Q: What does r2SCAN+rVV10 give for SnTl2S3 [C2/m, No. 12]?
A: The electron mass parallel to the b-axis is 0.27 m_0, the effective mass m_n* for electrons 9° away from the c axis is 0.38 m_0 and the electron effective mass at 9° from the normal to the bc plane is 0.59 m_0.